First-principles data

[rev-vdW-DF2] hexagonal BAs (P63/mmc, no. 194), uniaxial strain ∥ [11-20]: +4.5%, transverse dimensions constant: mean nearest-neighbor separation = 1.977 Å, d_min(As–first shell) = 1.977 Å, longest As bond length in the first coordination shell = 2.016 Å
[rev-vdW-DF2] orthorhombic PbBr2 (Cmce, no. 64), two-dimensional crystal, thickness of 3 layers: mean nearest-neighbor separation = 3.052 Å, thickness d from the bottommost to the topmost atom = 16.44 Å, average layer-to-layer distance = 6.514 Å